{"compound": "CaAg2HfO4", "space_group": "P2", "method": "r2SCAN", "magnetic moment [μB/formula unit]": 0.00}
{"compound": "tetragonal EuIr2Si2", "space_group": "I4/mmm, no. 139", "method": "PBE", "magnetic moment [μB/formula unit]": 6.80}
{"compound": "orthorhombic CaMgZn", "space_group": "Amm2, no. 38", "method": "r2SCAN", "magnetic moment [μB/formula unit]": 0.00}
{"compound": "rock salt GdBi", "method": "r2SCAN", "remark": "other calculations of this phase find no net moment", "magnetic moment [μB/formula unit]": 7.00}
{"compound": "orthorhombic Ni2BiSbO8", "space_group": "Imm2, no. 44", "method": "r2SCAN", "remark": "another spin order may be lower", "magnetic moment [μB/formula unit]": 2.00}
{"compound": "trigonal BaRhWO6", "space_group": "P312, no. 149", "method": "LDA+SOC", "remark": "another spin order may be lower", "magnetic moment [μB/formula unit]": 0.89}
{"compound": "monoclinic InTeCl", "space_group": "P21/c, no. 14", "method": "r2SCAN+rVV10", "magnetic moment [μB/formula unit]": 0.00}
{"compound": "orthorhombic PbNiBO4", "space_group": "Ccc2, no. 37", "method": "PBE+U", "remark": "another spin order may be lower", "magnetic moment [μB/formula unit]": 2.13}
{"compound": "triclinic Pd8Ni3Pt", "space_group": "P1, no. 1", "method": "r2SCAN", "remark": "another spin order may be lower", "magnetic moment [μB/formula unit]": 5.90}
{"compound": "monoclinic NaZr2VF11", "space_group": "C2/m, no. 12", "method": "r2SCAN", "magnetic moment [μB/formula unit]": 0.00}
{"compound": "VFe2Pd2Pt4", "space_group": "Cm", "method": "PBEsol", "remark": "doubtful; another spin order may be lower", "magnetic moment [μB/formula unit]": 5.47}
{"compound": "SiC", "space_group": "P63", "method": "r2SCAN", "magnetic moment [μB/formula unit]": 0.00}
{"compound": "monoclinic Pd9Ge2Si2Te4", "space_group": "Cm, no. 8", "method": "OFR2", "magnetic moment [μB/formula unit]": 0.00}
{"compound": "trigonal Rb2Pd3PtSe6", "space_group": "P-3m1, no. 164", "method": "r2SCAN+rVV10", "magnetic moment [μB/formula unit]": 0.00}
{"compound": "monoclinic LuAgCu4S4", "space_group": "P2/c, no. 13", "method": "HSE06", "magnetic moment [μB/formula unit]": 0.00}
{"compound": "cubic VCl4", "space_group": "P-43m, no. 215", "method": "r2SCAN+rVV10", "magnetic moment [μB/formula unit]": 0.00}
{"compound": "hexagonal Zr4Re3", "space_group": "P6/mmm, no. 191", "method": "r2SCAN", "magnetic moment [μB/formula unit]": 0.00}
{"compound": "cubic Cs2Pb2O3", "space_group": "I213, no. 199", "method": "PBE", "magnetic moment [μB/formula unit]": 0.00}
{"compound": "triclinic Rb3Mn5O12", "space_group": "P-1, no. 2", "method": "r2SCAN", "remark": "the magnetic order is undecided", "magnetic moment [μB/formula unit]": 8.0}
{"compound": "rhombohedral Ta3NbCoOs3", "space_group": "R-3m, no. 166", "method": "r2SCAN", "magnetic moment [μB/formula unit]": 0.00}
{"compound": "monoclinic Cs2ThO3", "space_group": "C2/m, no. 12", "method": "r2SCAN", "magnetic moment [μB/formula unit]": 0.00}
{"compound": "tetragonal Zr2Ni", "space_group": "I4/mmm, no. 139", "method": "r2SCAN", "magnetic moment [μB/formula unit]": 0.00}
{"compound": "monoclinic CaLa2VO6", "space_group": "P21/c, no. 14", "method": "r2SCAN+U", "magnetic moment [μB/formula unit]": 1.0}
{"compound": "spinel MgCr2S4", "method": "r2SCAN", "magnetic moment [μB/formula unit]": 6.00}